Q: What does LDA+SOC give for Al₂InMn [No. 139]?
A: The theoretical energy band gap is 0.00 eV.

Q: What does DFT-HSE06 give for C₂H₁₀N₂O₆P₂Zn₂ [No. 14]?
A: The theoretical energy band gap is 7.10 eV.

Task: estimate the r2SCAN+U result for Fe₃Ba₅F₁₉ [No. 87].
Answer: theoretical energy band gap 3.39 eV

Task: estimate the DFT-r2SCAN result for La2HfZrPt2 [Ibam].
Answer: theoretical energy band gap 0.00 eV